Calculated properties

Formula; Space group; Functional; Result; experiment
BiGa2RuO8; Cmmm; HSE06; calculated E_g^dir 1.44 eV; -
hcp Zn; -; r2SCAN+D3, Reuss's bound, as under hydrostatic pressure; B_0 79 GPa; bulk modulus 72 GPa (293 K)
CaCuAu; C2/m; r²SCAN; "modulus of rigidity (G) 26.0 GPa; tensile modulus 69.5 GPa; Poisson's ratio 0.34; ρ_calc 8.26 g/cm^3; bulk modulus of elasticity 69.8 GPa; elastic anisotropy (universal index) 0.39"; -
Ba2Ru2Si2C; C2/m; r²SCAN; "average Bader charge of Ba 1.26 e; average Bader charge of Ru -0.67 e; average Bader charge of Si -0.14 e; average Bader charge of C -0.92 e"; -